At the r2SCAN level, titanic sulfate (Ti(SO4)2) in R3, no. 146 shows a vibrational free energy (50 K) of 96 meV/atom, a vibrational free energy (100 K) of 94 meV/atom, a vibrational free energy (200 K) of 86 meV/atom, a vibrational free energy (298 K) of 71 meV/atom, a vibrational free energy (600 K) of -4 meV/atom and a vibrational free energy (1000 K) of -153 meV/atom. At the r2SCAN level, LiErW2O8 in P2/c shows a vibrational free energy (50 K) of 71 meV/atom, a vibrational free energy (100 K) of 69 meV/atom, a vibrational free energy (200 K) of 59 meV/atom, a vibrational free energy (298 K) of 42 meV/atom, a vibrational free energy (600 K) of -46 meV/atom and a vibrational free energy (1000 K) of -217 meV/atom. At the r2SCAN level, YCu3(OH)6Cl3 in P-3m1, no. 164 shows a vibrational free energy (50 K) of 135 meV/atom, a vibrational free energy (100 K) of 133 meV/atom, a vibrational free energy (200 K) of 124 meV/atom, a vibrational free energy (298 K) of 107 meV/atom, a vibrational free energy (600 K) of 27 meV/atom and a vibrational free energy (1000 K) of -128 meV/atom. At the r2SCAN level, In2Ti2O7 in C2/m shows a vibrational free energy (50 K) of 68 meV/atom, a vibrational free energy (100 K) of 66 meV/atom, a vibrational free energy (200 K) of 57 meV/atom, a vibrational free energy (298 K) of 40 meV/atom, a vibrational free energy (600 K) of -47 meV/atom and a vibrational free energy (1000 K) of -218 meV/atom. According to r2SCAN, LaCoGe2 in Cmcm, no. 63 has a vibrational free energy (50 K) of 27 meV/atom, a vibrational free energy (100 K) of 23 meV/atom, a vibrational free energy (200 K) of 2 meV/atom, a vibrational free energy (298 K) of -30 meV/atom, a vibrational free energy (600 K) of -171 meV/atom and a vibrational free energy (1000 K) of -418 meV/atom. According to r2SCAN, Sr2AuN in Cmcm, no. 63 has a vibrational free energy (50 K) of 27 meV/atom, a vibrational free energy (100 K) of 21 meV/atom, a vibrational free energy (200 K) of -5 meV/atom, a vibrational free energy (298 K) of -41 meV/atom, a vibrational free energy (600 K) of -195 meV/atom and a vibrational free energy (1000 K) of -459 meV/atom. At the r2SCAN level, RhSbP in P2_1/c, no. 14 shows a vibrational free energy (50 K) of 42 meV/atom, a vibrational free energy (100 K) of 39 meV/atom, a vibrational free energy (200 K) of 26 meV/atom, a vibrational free energy (298 K) of 3 meV/atom, a vibrational free energy (600 K) of -110 meV/atom and a vibrational free energy (1000 K) of -317 meV/atom. At the r2SCAN+rVV10 level, K2S2 in P-62m shows a vibrational free energy (50 K) of 28 meV/atom, a vibrational free energy (100 K) of 23 meV/atom, a vibrational free energy (200 K) of 1 meV/atom, a vibrational free energy (298 K) of -32 meV/atom, a vibrational free energy (600 K) of -176 meV/atom and a vibrational free energy (1000 K) of -427 meV/atom. According to r2SCAN+U, Cr2(PO4)3 in R-3c, no. 167 has a vibrational free energy (50 K) of 88 meV/atom, a vibrational free energy (100 K) of 87 meV/atom, a vibrational free energy (200 K) of 79 meV/atom, a vibrational free energy (298 K) of 65 meV/atom, a vibrational free energy (600 K) of -9 meV/atom and a vibrational free energy (1000 K) of -159 meV/atom. According to r2SCAN+U, MnGeO4 in Cmmm, no. 65 has a vibrational free energy (50 K) of 83 meV/atom, a vibrational free energy (100 K) of 83 meV/atom, a vibrational free energy (200 K) of 78 meV/atom, a vibrational free energy (298 K) of 68 meV/atom, a vibrational free energy (600 K) of 2 meV/atom and a vibrational free energy (1000 K) of -137 meV/atom. According to r2SCAN+U, V2SiO5 in Fddd, no. 70 has a vibrational free energy (50 K) of 84 meV/atom, a vibrational free energy (100 K) of 83 meV/atom, a vibrational free energy (200 K) of 77 meV/atom, a vibrational free energy (298 K) of 65 meV/atom, a vibrational free energy (600 K) of -6 meV/atom and a vibrational free energy (1000 K) of -152 meV/atom. According to r2SCAN+rVV10, BaLaTe4 in C2/m has a vibrational free energy (50 K) of 15 meV/atom, a vibrational free energy (100 K) of 6 meV/atom, a vibrational free energy (200 K) of -27 meV/atom, a vibrational free energy (298 K) of -72 meV/atom, a vibrational free energy (600 K) of -254 meV/atom and a vibrational free energy (1000 K) of -555 meV/atom.